Simulation summary

Q: What does DFT (r2SCAN) give for NiPt2S4 (space group Fd-3m)?
A: The average Bader volume per Ni atom is 13.5 Å³, the average Bader volume per Pt atom is 15.5 Å³ and the average Bader volume per S atom is 18.3 Å³.

Task: estimate the DFT (r2SCAN) result for Sc₃VO (space group No. 123).
Answer: average Bader volume per Sc atom 13.8 Å³, average Bader volume per V atom 34.2 Å³ and average Bader volume per O atom 12.2 Å³

Task: estimate the DFT (r2SCAN) result for BaLa₂TiN₄ (space group No. 63).
Answer: average Bader volume per Ba atom 26.2 Å³, average Bader volume per La atom 20.0 Å³, average Bader volume per Ti atom 8.9 Å³ and average Bader volume per N atom 17.8 Å³

Task: estimate the DFT (r2SCAN) result for β-barium dihydroxide.
Answer: average Bader volume per Ba atom 24.1 Å³, average Bader volume per O atom 16.9 Å³ and average Bader volume per H atom 2.2 Å³

Q: What does r2SCAN+rVV10 give for Sr₃GdSb₃ (space group No. 9)?
A: The average Bader volume per Sr atom is 20.9 Å³, the average Bader volume per Gd atom is 21.4 Å³ and the average Bader volume per Sb atom is 49.6 Å³.

Task: estimate the r2SCAN+rVV10 result for CsCdRhBr₆ (space group No. 149).
Answer: average Bader volume per Cs atom 39.4 Å³, average Bader volume per Cd atom 17.1 Å³, average Bader volume per Rh atom 14.6 Å³ and average Bader volume per Br atom 35.9 Å³

Q: What does DFT (r2SCAN) give for CaLaPt₈B₂ (space group No. 191)?
A: The average Bader volume per Ca atom is 13.9 Å³, the average Bader volume per La atom is 18.7 Å³, the average Bader volume per Pt atom is 19.2 Å³ and the average Bader volume per B atom is 6.3 Å³.

Q: What does r2SCAN+U give for CuNiF4 (space group Cmmm)?
A: The average Bader volume per Cu atom is 8.7 Å³, the average Bader volume per Ni atom is 8.9 Å³ and the average Bader volume per F atom is 12.3 Å³.